First-principles data

Cu9Ti2O6(B2O5)2(BO3)2 (P-1, no. 2) / r2SCAN+U / distance between the nearest boron and oxygen atoms: 1.34 Å / distance between the nearest titanium and oxygen atoms: 1.84 Å / distance between the nearest copper and oxygen atoms: 1.87 Å
C12H8F12I2N2 (P-1) / r2SCAN+rVV10 / C45: -2.5 GPa / C46: -2.1 GPa / C56: 3.1 GPa
Rh5Si4(110) slab (P21/m, no. 11) / DFT-r2SCAN / surface energy per unit area: 1.84 J m⁻²
cubic diamond (carbon), complex formed by a Be substitutional and the H interstitial / DFT-HSE06 / complex binding energy (Be_C′ + H_i^• ⇌ (Be_C–H_i)^×, positive = bound): 3.74 eV / complex binding energy (Be_C′ + H_i^× ⇌ (Be_C–H_i)′, positive = bound): 4.50 eV